Simulation summary

When a titanium dioxide (110) [P4₂/mnm]/boron phosphide (110) junction is calculated with r2SCAN+rVV10 with HSE06 band edges, the valence band offset of TiO₂ with respect to BP is -1.93 eV and the conduction band offset of TiO₂ with respect to BP is -0.51 eV.
We ran DFT-PBEsol on a neutral vacant carbon site (site 5 of 5) in Si₇C₅ in #6 (C-rich limit, 24-atom supercell) and found that its E_f is 1.10 eV.
When WNiPt₁₄ in #123 is calculated with DFT-r2SCAN, the first-neighbor distance r(Ni–Pt) is 2.72 angstrom, the shortest Pt–Pt distance is 2.72 angstrom and the first-neighbor distance r(W–Pt) is 2.72 angstrom.
We ran DFT-r2SCAN on CeNi₂Sn₂ (100) in #129 and found that its work function φ is 4.08 eV.
We ran DFT-r2SCAN on Mn3Pd12Pt in P4/mmm and found that its B0 is 173 GPa.
When C₂₄H₂₈LiN₈PrS₄ in #82 is calculated with r2SCAN+rVV10, the electron band mass is 4.40 m_e.
When SiTeS in #2 is calculated with DFT-r2SCAN, the mean atomic volume is 32.6 Å^3/atom.
We ran r2SCAN with HSE06 band edges on oxygen at the fluorine position in BaZnF₄ in #36 (site at 0 0.47 0.36, multiplicity 4, Wyckoff letter a) and found that its number of unpaired electrons per defect of charge +1 is 2, its number of unpaired electrons per defect of charge 0 is 1 and its number of unpaired electrons per defect of charge -1 is 0.00.
When Au₆GeBi₂ in #164 is calculated with DFT-r2SCAN, the Au 5d orbital occupancy per atom is 9.7, the occupied Au 5d band center relative to the Fermi level is -4.66 eV, the Ge 4s orbital occupancy per atom is 1.7, the occupied Ge 4s band center relative to the Fermi level is -8.72 eV, the Ge 4p orbital occupancy per atom is 2.9 and the occupied Ge 4p band center relative to the Fermi level is -4.12 eV.
When Ca₂AuZn in #11 is calculated with DFT-r2SCAN, the maximum ρλ over the transport axes is 21.7 ×10⁻¹⁶ Ω m².
We ran r2SCAN+rVV10 on BaTiSe₃ in #9 and found that its electron band mass is 0.72 m_e.
We ran DFT-r2SCAN on PrPtGa in #62 and found that its mean atomic volume is 21.1 Å^3/atom.
We ran DFT-r2SCAN on CuAuGa₂Se₄ in #121 and found that its mean atomic volume is 23.1 Å^3/atom.
We ran r2SCAN+rVV10 on Ca₇SeCl₁₂ in #148 and found that its electron density-of-states effective mass is 2.3 m_e, its effective conduction band density of states (300 K) is 8.9e+19 cm^-3, its energy separation between the two lowest conduction bands is 0.22 eV, its hole effective mass mp* is 4.6 m_e, its hole DOS effective mass is 11 m_e and its VB effective density of states at room temperature is 8.9e+20 cm^-3.
We ran DFT-r2SCAN on Mg₂MnIr₅B₂ in #127 and found that its D(EF) with spin-orbit interaction is 0.26 per eV per atom and its atomisation energy per atom including spin-orbit effects is 5.61 eV atom⁻¹.
We ran LDA+U on Hg₂SO₄ in #13 and found that its hole eff. mass (directional harmonic avg.) is 0.498 m_e.
When Nd₂AuZnSi₂ in #187 is calculated with AM05+U+SOC, the calculated electronic band gap is 0.00 eV.
We ran DFT-r2SCAN on V₃Al₂O in #213 and found that its B0 is 139 GPa.
When YRh3B2 in P6/mmm is calculated with DFT-r2SCAN, the electrical resistivity at 300 K is 31.0 μΩ cm.
When half-Heusler LiAlSi (T/K = 300) is calculated with DFT-r2SCAN, the frequency below which phonons contribute 50% of κL is 131 cm-1 and the frequency below which phonons contribute 90% of κL is 236 cm-1.
We ran r2SCAN+U on a random alloy of TiV₃O₇ in #1 and found that its alloy mixing energy E_mix is -26.1 meV atom⁻¹, its regular solution parameter Ω is -0.382 eV per shared site, its spin magnetisation per atom is 0.45 Bohr magnetons per atom, its mass per unit volume is 4.57 g/cm3 and its relative volume deviation from Vegard's law is 0.0 %.
When Sr₂Ge in #225 is calculated with DFT-r2SCAN, the second-order elastic constant C11 is 69.0 GPa, the second-order elastic constant C12 is 10.6 GPa and the second-order elastic constant C44 is 14.7 GPa.
When Y₃RuPt₂ in #123 is calculated with DFT-r2SCAN, the density of states at the Fermi level is 0.41 per eV per atom.
We ran r2SCAN+rVV10 on CrSiTe₃ in #148 (T/K = 300) and found that its cubic force at classical thermal amplitudes (% of harmonic) is 17, its percent of heat-carrying phonon scattering due to four-phonon processes is 5 and its 100 × κC/(κP + κC) is 1.